Simulation summary

r2SCAN+rVV10 gives Zr2TiS2Se4 (P3m1) (P = 0.5 GPa) an average volume per atom of 23 Å³/atom.

r2SCAN+rVV10 with HSE06 band edges predicts that AlGaAs2(112) [zincblende (110)] covered by aluminum phosphide (110), coincidence cell 2 (remark: not checked against measurements) has a valence band offset ΔE_v (positive if lower in AlGaAs2) of -1.01 eV and a conduction band offset ΔE_c (positive if lower in AlGaAs2) of -0.50 eV.

MACE-MPA-0 (machine-learned potential) gives cobalt monosilicide (Immm) (shear strain of +2.25% between the [010] and [001] directions) a wavenumber of the lowest-lying optical phonon at the Brillouin zone centre (negative if imaginary) of 110.1 cm^-1.

r2SCAN+rVV10 gives Ag2Ba2SbP (P-6m2) (600 K) (remark: These force constants put the top of the spectrum at 240 cm⁻¹, where frozen waves give 228, so the fit is doubtful) a frequency at 50% cumulative lattice thermal conductivity for 100 nm grains of 48 cm^-1 and a frequency at 90% cumulative lattice thermal conductivity for 100 nm grains of 99 cm^-1.

DFT-r2SCAN gives Ta2Mg2O7 (P-1) a single-crystal elastic constant C24 of 0.2 GPa, a single-crystal elastic constant C25 of 17.9 GPa, a single-crystal elastic constant C26 of -1.5 GPa, a single-crystal elastic constant C34 of 4.0 GPa, a single-crystal elastic constant C35 of 3.2 GPa and a single-crystal elastic constant C36 of 10.2 GPa.

DFT-r2SCAN predicts that a substitutional iridium impurity at the hafnium site in melt-quenched amorphous Hf–O (33.3 at.% Hf and 66.7 at.% O) (E_F = E_VBM, μ_Ir = E(fcc Ir), μ_Hf = E(hcp Hf), energies per atom, average over sites) (remark: the same calculation in HSE06 failed its lab check; a learned potential made the glass) has a defect formation enthalpy in charge state +1 of 8.87 eV, a defect formation enthalpy in charge state 0 of 10.04 eV, a defect formation enthalpy in charge state -1 of 11.87 eV, a defect formation enthalpy in charge state -2 of 14.80 eV and a defect formation enthalpy in charge state -3 of 17.65 eV.

DFT-r2SCAN gives Al2Au3Pd2 (C2/m) a modulus of elasticity in shear of 36.9 GPa, a Young's modulus of elasticity of 103 GPa, a Poisson's ratio of 0.39, a D_calc of 12.9 g cm⁻³, a hydrostatic bulk modulus of 152 GPa and a universal anisotropy of 1.8.

r2SCAN, with independent particles gives Ag4Au5Ga2 (Pbam) an extinction coefficient κ of the film at a wavelength of 193 nm of 1.35 and a n (film, λ = 193 nm) of 1.41.

DFT-HSE06 predicts that Na3CoGa3O8 (R-3m) has a computed VBM–CBM gap of 2.9 eV.

r2SCAN + spin-orbit coupling predicts that ZnCd3Te4 (I-42m) has a r²SCAN bandgap including SOC of 1.07 eV.

MS2 gives LiSrAlF6 (P-31c) a polycrystalline shear modulus G of 32.6 GPa, a polycrystalline elastic modulus E of 84.2 GPa, an aggregate Poisson's ratio of 0.290, a second-order elastic constant C11 of 110 GPa, a second-order elastic constant C12 of 40.8 GPa and a second-order elastic constant C13 of 48.7 GPa. In the lab, LiSrAlF6 (P-31c) shows a Young's modulus of 109 GPa (trigonal, 300 K).

DFT-r2SCAN predicts that InAu4Mg5 (P4/mmm) has a ħω_p of 7.87 eV, a v_F,rms of 12.7 ×10⁵ m/s, a resistivity–mean free path product (ρλ) of 10.5 ×10⁻¹⁶ Ω m², a smallest principal plasma frequency of 6.91 eV, a maximum plasma energy ħω_p of 8.31 eV and a ρ × λ (best axis) of 9.43 ×10⁻¹⁶ Ω m².